First-principles data

formula  symmetry  method  mean free path of electrons at 300 K in r2SCAN [nm]
Er2Hg3Ga  P3m1  phonons alone in r2SCAN, at 300 K  4.6
Zr4GaC2  Cmcm  phonons alone in r2SCAN, at 300 K  4.8